Computed values

Crystal, Space group, Case, Method, Remark, Result
LiNbO2, R3m, T/K = 300, r2SCAN, -, median speed (heat carriers along the worst direction) 4.2 km/s; median lifetime (heat carriers along the worst direction) 10 ps
ordered AuSn0.5Ge0.5, R-3m, -, r2SCAN, -, states at Fermi level with spin-orbit coupling 0.44 per eV per atom
AuCdCuSiTe4, I-4, temperature: 300, "Boltzmann equation in PET-OMat, on a structure that the potential relaxed and DFT didn't", -, share of the lattice thermal conductivity that is tunnelling between modes at 300 K by the Boltzmann equation in a learned potential 22.72 %; share of the heat-carrying phonons' scattering that is by four-phonon collisions at 300 K by the Boltzmann equation in a learned potential 33.1 %; free path beyond which half of the heat is carried at 300 K by the Boltzmann equation in a learned potential 6.5 nm; lattice thermal conductivity along a at 300 K by the Boltzmann equation in a learned potential 0.50 W/(m K); lattice thermal conductivity along b at 300 K by the Boltzmann equation in a learned potential 0.50 W/(m K); lattice thermal conductivity along c at 300 K by the Boltzmann equation in a learned potential 0.43 W/(m K)
PdRuSb2Zr2, I-42d, -, HSE06 + SOC, -, "undoped Seebeck coefficient (a, 600 K) -48 μV/K; undoped Seebeck coefficient (a, 900 K) -61 μV/K; undoped Seebeck coefficient (c, 600 K) 258 μV/K; undoped Seebeck coefficient (c, 900 K) 147 μV/K"
Mg3BN3, P4/mmm, -2.4% uniaxial strain along [110], r2SCAN, without LO-TO splitting, highest zone-center phonon 1782 cm⁻¹
C14H32N2O8P2, P-1, -, r2SCAN+rVV10, -, electron mass (at 15° from [111]) 2.0 m_e; electron mass (at 4° from [1−1−1]) 2.8 m_e; electron mass (at 20° from [01−1]) 12 m_e
Ge2La6SiTe3, C2/m, -, r2SCAN+rVV10, -, states at Fermi level with spin-orbit coupling 0.10 per eV per atom
AlMnO8W2, P-1, -, r2SCAN+U, -, hole mass (at 8° from a) 10 m_e; hole mass (at 9° from the normal to the ac plane) 20 m_e
AlMo4Ti, C2/m, -, r2SCAN, -, field gradient Vzz (Ti) 1.26 ×10²¹ V/m²; field gradient's asymmetry (Ti) 0.15; quadrupole coupling size (Ti) 7.51 MHz; highest NQR line (Ti) 1.61 MHz; field gradient Vzz (Al) -0.96 ×10²¹ V/m²; field gradient's asymmetry (Al) 0.75
Ba6Bi3P, P21/c, -, r2SCAN+rVV10, -, energy above hull 51 meV/atom; cohesive energy 3.60 eV/atom; density 5.31 g/cm³; formation energy with spin-orbit coupling -1.143 eV/atom
Tl3Zr, I4/mmm, -, r2SCAN+rVV10, -, shear modulus 23 GPa; Young's modulus 62 GPa
MgPb6S7, C2/m, -, LDA, -, electron effective mass 0.20 electron masses
SrIn2PaCl8, Pmmm, -, HSE06, -, computed band gap 2.64 eV
Ge2Te3, C2/m, -, rev-vdW-DF2, -, magnetic moment 0.00 μB per atom
Li3Mg2O6W, C2/m, -, r2SCAN+U, -, formation energy -2.52 eV per atom
MgScSn2, P4/mmm, -, r2SCAN, -, field gradient Vzz (Sc) -0.04 ×10²¹ V/m²; field gradient Vzz (Mg) 0.64 ×10²¹ V/m²; field gradient's asymmetry (Mg) 0.00; quadrupole coupling size (Mg) 3.10 MHz; highest NQR line (Mg) 0.929 MHz; field gradient Vzz (Sn) -16.0 ×10²¹ V/m²